Calculated properties

Q: What does r2SCAN+D3(BJ) give for tetragonal TiNbCP (space group P4/mmm, tetragonal) (remark: doubtful)?
A: The single-crystal elastic constant C12 is 169.3 GPa.

Q: What does DFT (r2SCAN) give for tetragonal TiRuAl (space group I4mm, tetragonal)?
A: The single-crystal elastic constant C12 is 106.1 GPa, the single-crystal elastic constant C13 is 134.1 GPa, the single-crystal elastic constant C33 is 216.9 GPa, the single-crystal elastic constant C44 is 105.5 GPa, the maximum site-projected spin moment is 0.579 μ_B and the Drude ħω_p (rms average over x, y and z) is 2.317 eV.